formula	symmetry	theory	remark	result
Ga<sub>3</sub>O<sub>3</sub>(PO<sub>4</sub>)	R3m	HSE06	-	calculated minimum direct band gap 5.43 eV; calculated band-gap energy (incl. SOC) 5.43 eV
Rb<sub>2</sub>Se<sub>5</sub>	P2<sub>1</sub>2<sub>1</sub>2<sub>1</sub>	HSE06	-	calculated minimum direct band gap 1.69 eV; calculated band-gap energy (incl. SOC) 1.61 eV
Ca2NdRuO6	Pc	HSE06	4f levels left out	calculated minimum direct band gap 2.85 eV; calculated band-gap energy (incl. SOC) 2.67 eV
Li<sub>2</sub>NpF<sub>8</sub>	I4/mmm	HSE06	-	calculated minimum direct band gap 3.15 eV
Ca<sub>2</sub>AlO<sub>3</sub>Br	P4/nmm	HSE06	-	calculated minimum direct band gap 6.30 eV; calculated band-gap energy (incl. SOC) 5.77 eV
Rb<sub>3</sub>NaAu<sub>2</sub>As<sub>2</sub>	Pm	r²SCAN+rVV10	-	calculated minimum direct band gap 1.12 eV; calculated band-gap energy (incl. SOC) 0.98 eV
PdH<sub>2</sub>I<sub>4</sub>	P-1	r²SCAN+rVV10	-	calculated minimum direct band gap 1.18 eV; calculated band-gap energy (incl. SOC) 0.83 eV
Ag<sub>2</sub>Cr<sub>3</sub>TaS<sub>8</sub>	Pmna	HSE06	-	calculated minimum direct band gap 0.94 eV; calculated band-gap energy (incl. SOC) 0.93 eV